1. PbFe(BO3)2 (R-3, no. 148): r2SCAN+U interband threshold energy Eib 1.25 eV, solar absorptance of an opaque sample 77 %, visible light transmittance of a 10 nm film 60 %, energy width ΔE of the hyperbolic window 0.00 eV, average imaginary part of the interband relative permittivity (800–2500 nm) 1.0